We ran r2SCAN+rVV10 with HSE06 band edges on the La$_{2}$Hf$_{2}$O$_{7}$(110) (Fd$\bar{3}$m)/As$_{2}$Se$_{3}$(010) (P2$_{1}$/c) heterojunction and found that its valence offset (film less substrate) is -1.07 eV and its conduction offset (film less substrate) is 2.87 eV.
We ran r2SCAN+rVV10 with HSE06 band edges on the KAs(001) (P2$_{1}$2$_{1}$2$_{1}$)/BaTiO$_{3}$(100) (P4mm) heterojunction and found that its valence offset (film less substrate) is 3.12 eV and its conduction offset (film less substrate) is 1.18 eV.
We ran r2SCAN+rVV10 with HSE06 band edges on the SrSi$_{6}$N$_{8}$(010) (Imm2)/SbI$_{3}$(01$\bar{1}$2) (R$\bar{3}$) heterojunction and found that its valence offset (film less substrate) is -0.00281 eV and its conduction offset (film less substrate) is 2.25 eV.
When the AlN(10$\bar{1}$0) (P6$_{3}$mc)/InBO$_{3}$(10$\bar{1}$4) (R$\bar{3}$c) heterojunction is calculated with r2SCAN+rVV10 with HSE06 band edges, the valence offset (film less substrate) is 0.703 eV and the conduction offset (film less substrate) is 1.59 eV.